First-principles data

crystal  space group  functional  theoretical energy gap [eV]
CdNSe3  R-3, No. 148  vdW-DF-cx  0.00
SnPtO4  P2/m  GW (G0W0 from r2SCAN)  1.56